{"formula": "quadruple perovskite Fe₄Cu₃NdO₁₂", "xc": "DFT-r2SCAN", "antiferromagnetic ordering temperature in the absence of 4f moments [K]": 579, "molecular-field ordering temperature without the contribution of the 4f moments [K]": 806, "paramagnetic Curie temperature θp with 4f moments omitted [K]": -838, "magnon bandwidth [meV]": 95, "fastest spin-wave speed [km/s]": 30}